When Ba3ZrHf2O9 in P4/mmm is calculated with PBEsol, the volume of the unit cell (Z = 1) is 216.9 Å³.

When Ce3Pd3Bi4 in I-43d is calculated with rev-vdW-DF2, the cell volume V is 997.2 Å³, the number of atoms in the cell is 40 and the volume per atom is 24.93 Å³.